First-principles data

At the r²SCAN+rVV10 level, monoclinic Sb₄As₂Se₃ (C2/m) shows a net spin moment of 0.00 Bohr magnetons per atom. According to hybrid DFT (HSE06), MnCoZn4 (P4/mmm) has a net spin moment of 0.97 Bohr magnetons per atom. According to DFT (r2SCAN), orthorhombic ScNbO₄ (Cmcm) has a net spin moment of 0.00 Bohr magnetons per atom. At the DFT (r2SCAN) level, CoIr2Pd (R-3m) shows a net spin moment of 0.00 Bohr magnetons per atom. According to DFT (r2SCAN), tetragonal Li₂LaPuF₈ (I4̄) has a net spin moment of 0.42 Bohr magnetons per atom. At the r²SCAN+U+rVV10 level, monoclinic CuPO₃F·2H₂O (P2₁/c) shows a net spin moment of 0.00 Bohr magnetons per atom. At the DFT (r2SCAN) level, tetragonal ZrSn₂O₆ (P4₂/mnm) shows a net spin moment of 0.00 Bohr magnetons per atom. According to BEEF-vdW, tetragonal Co₄Si (I4/m) (-1.5% uniaxial strain along [001]) has a net spin moment of 0.96 Bohr magnetons per atom. At the DFT (r2SCAN) level, La5Ni (Cm) shows a net spin moment of 0.02 Bohr magnetons per atom. At the r²SCAN+U level, rubidium iron feldspar (RbFeSi₃O₈) shows a net spin moment of 0.00 Bohr magnetons per atom. According to hybrid DFT (HSE06), triclinic SrCa₃La₂Sb₂O₁₂ (P1) has a net spin moment of 0.00 Bohr magnetons per atom. At the DFT (r2SCAN) level, tetragonal SrAl₃Si (I4mm) shows a net spin moment of 0.00 Bohr magnetons per atom.